DFT results

amorphous Se0.64Ge0.36 by r2SCAN (remark: a learned potential made the glass) => static dielectric constant 9.200
I-42d MgGeAs2 (001) covered by I4/mmm BaO2 (001) by r2SCAN+rVV10 with HSE06 band edges => valence offset (film less substrate) -0.822 eV, conduction offset (film less substrate) 1.52 eV
Mg2Cu3S4Te [No. 160] by PBEsol+DMFT => largest lasting moment of a d shell in the paramagnet 0.038 μB, largest instantaneous moment of a d shell 0.537 μB, mass enhancement of the quasiparticles 1.030
LaFe3Al2 [No. 191] by r2SCAN => computed band gap 0.00 eV